DFT results

Mg2NiSn2 (I41/amd)
functional: r²SCAN
magnitude of e²qQ/h at the Ni site: 3.90 MHz
highest zero-field quadrupole resonance frequency of the Ni nuclei: 1.95 MHz
EFG Vzz (Sn): -17.9 ×10²¹ V/m²
asymmetry parameter η of the Sn EFG tensor: 0.13

Ti2MnCaN4 (Cmcm)
functional: r²SCAN
magnitude of e²qQ/h at the Mn site: 12.7 MHz
highest zero-field quadrupole resonance frequency of the Mn nuclei: 3.52 MHz
EFG Vzz (Ti): 1.98 ×10²¹ V/m²
asymmetry parameter η of the Ti EFG tensor: 0.84
magnitude of e²qQ/h at the Ti site: 11.8 MHz
highest zero-field quadrupole resonance frequency of the Ti nuclei: 2.34 MHz

Bi2PdMg8 (C2/m)
functional: r²SCAN
magnitude of e²qQ/h at the Bi site: 124 MHz
highest zero-field quadrupole resonance frequency of the Bi nuclei: 20.2 MHz

RuSbPo (P2_1/c)
functional: r²SCAN
magnitude of e²qQ/h at the Sb site: 393 MHz
highest zero-field quadrupole resonance frequency of the Sb nuclei: 115 MHz
EFG Vzz (Po): -32.9 ×10²¹ V/m²
asymmetry parameter η of the Po EFG tensor: 0.95

TiSrO3 (Imma)
functional: r²SCAN
magnitude of e²qQ/h at the Ti site: 0.530 MHz
highest zero-field quadrupole resonance frequency of the Ti nuclei: 0.113 MHz

LaAlP2O8 (P-3)
functional: r²SCAN
magnitude of e²qQ/h at the Al site: 1.14 MHz
highest zero-field quadrupole resonance frequency of the Al nuclei: 0.343 MHz
EFG Vzz (P): -0.77 ×10²¹ V/m²
asymmetry parameter η of the P EFG tensor: 0.00

CsNbBr3Cl3 (R3m)
functional: r2SCAN+rVV10
magnitude of e²qQ/h at the Nb site: 0.870 MHz
highest zero-field quadrupole resonance frequency of the Nb nuclei: 0.145 MHz
EFG Vzz (Br): 17.6 ×10²¹ V/m²
asymmetry parameter η of the Br EFG tensor: 0.31
magnitude of e²qQ/h at the Br site: 132 MHz
highest zero-field quadrupole resonance frequency of the Br nuclei: 66.9 MHz

SnGaPt2Ca (P4/nmm)
functional: r²SCAN
magnitude of e²qQ/h at the Ga site: 7.99 MHz
highest zero-field quadrupole resonance frequency of the Ga nuclei: 3.99 MHz
EFG Vzz (Sn): -7.17 ×10²¹ V/m²
asymmetry parameter η of the Sn EFG tensor: 0.00

LiRuSn4 (I4/mcm)
functional: r²SCAN
magnitude of e²qQ/h at the Ru site: 20.1 MHz
highest zero-field quadrupole resonance frequency of the Ru nuclei: 6.03 MHz
EFG Vzz (Sn): -12.9 ×10²¹ V/m²
asymmetry parameter η of the Sn EFG tensor: 0.71

Na2Mg(SO4)2·16H2O (P-1)
functional: r2SCAN+rVV10
magnitude of e²qQ/h at the Mg site: 3.91 MHz
highest zero-field quadrupole resonance frequency of the Mg nuclei: 1.17 MHz
EFG Vzz (S): 0.30 ×10²¹ V/m²
asymmetry parameter η of the S EFG tensor: 0.94
magnitude of e²qQ/h at the S site: 0.505 MHz
highest zero-field quadrupole resonance frequency of the S nuclei: 0.287 MHz

Ga4Zn3CuLa2 (P-4m2)
functional: r²SCAN
magnitude of e²qQ/h at the Cu site: 8.37 MHz
highest zero-field quadrupole resonance frequency of the Cu nuclei: 4.18 MHz

Zn2Ca2Ba (Cmmm)
functional: r²SCAN
magnitude of e²qQ/h at the Ca site: 1.44 MHz
highest zero-field quadrupole resonance frequency of the Ca nuclei: 0.309 MHz
EFG Vzz (Zn): -3.73 ×10²¹ V/m²
asymmetry parameter η of the Zn EFG tensor: 0.21
magnitude of e²qQ/h at the Zn site: 11.0 MHz
highest zero-field quadrupole resonance frequency of the Zn nuclei: 3.28 MHz

Ga4CaSrO8 (Imm2)
functional: r²SCAN
magnitude of e²qQ/h at the Ca site: 3.73 MHz
highest zero-field quadrupole resonance frequency of the Ca nuclei: 0.744 MHz
EFG Vzz (Ga): -2.46 ×10²¹ V/m²
asymmetry parameter η of the Ga EFG tensor: 0.71
magnitude of e²qQ/h at the Ga site: 10.2 MHz
highest zero-field quadrupole resonance frequency of the Ga nuclei: 5.51 MHz

Cs2S2O7 (C2/c)
functional: r²SCAN
magnitude of e²qQ/h at the S site: 13.2 MHz
highest zero-field quadrupole resonance frequency of the S nuclei: 6.61 MHz

Pd5MgSc2 (Pbam)
functional: r²SCAN
magnitude of e²qQ/h at the Mg site: 3.96 MHz
highest zero-field quadrupole resonance frequency of the Mg nuclei: 1.18 MHz

AlIr2Ta2Sb (I-42d)
functional: r²SCAN
magnitude of e²qQ/h at the Al site: 0.748 MHz
highest zero-field quadrupole resonance frequency of the Al nuclei: 0.224 MHz
EFG Vzz (Sb): 1.23 ×10²¹ V/m²
asymmetry parameter η of the Sb EFG tensor: 0.00
magnitude of e²qQ/h at the Sb site: 16.2 MHz
highest zero-field quadrupole resonance frequency of the Sb nuclei: 4.86 MHz

InCa2SbO6 (C2/m)
functional: r²SCAN
magnitude of e²qQ/h at the In site: 50.7 MHz
highest zero-field quadrupole resonance frequency of the In nuclei: 7.75 MHz
EFG Vzz (Sb): -1.10 ×10²¹ V/m²
asymmetry parameter η of the Sb EFG tensor: 0.72
magnitude of e²qQ/h at the Sb site: 14.5 MHz
highest zero-field quadrupole resonance frequency of the Sb nuclei: 4.02 MHz

Pt4MnCa2Si3 (P-4m2)
functional: r²SCAN
magnitude of e²qQ/h at the Mn site: 23.0 MHz
highest zero-field quadrupole resonance frequency of the Mn nuclei: 6.90 MHz

Zn3Au4MgLa2 (P-4m2)
functional: r²SCAN
magnitude of e²qQ/h at the Mg site: 3.16 MHz
highest zero-field quadrupole resonance frequency of the Mg nuclei: 0.947 MHz

Zn3PtRh2Y3 (P-62m)
functional: r²SCAN
magnitude of e²qQ/h at the Zn site: 4.22 MHz
highest zero-field quadrupole resonance frequency of the Zn nuclei: 1.13 MHz

UBa2Na2O2S4 (P-1)
functional: r²SCAN
magnitude of e²qQ/h at the Ba site: 43.5 MHz
highest zero-field quadrupole resonance frequency of the Ba nuclei: 22.6 MHz
EFG Vzz (U): 23.9 ×10²¹ V/m²
asymmetry parameter η of the U EFG tensor: 0.21
EFG Vzz (O): 1.08 ×10²¹ V/m²
asymmetry parameter η of the O EFG tensor: 0.83

Nb2Pd8Ge (Immm)
functional: r²SCAN
magnitude of e²qQ/h at the Ge site: 45.1 MHz
highest zero-field quadrupole resonance frequency of the Ge nuclei: 7.22 MHz

RuZrY2 (Imm2)
functional: r²SCAN
magnitude of e²qQ/h at the Ru site: 126 MHz
highest zero-field quadrupole resonance frequency of the Ru nuclei: 36.1 MHz

Ga2MnI2Cl6 (C2/m)
functional: r2SCAN+U+rVV10
magnitude of e²qQ/h at the Ga site: 20.2 MHz
highest zero-field quadrupole resonance frequency of the Ga nuclei: 10.4 MHz
EFG Vzz (I): 74.6 ×10²¹ V/m²
asymmetry parameter η of the I EFG tensor: 0.05
magnitude of e²qQ/h at the I site: 1240 MHz
highest zero-field quadrupole resonance frequency of the I nuclei: 372 MHz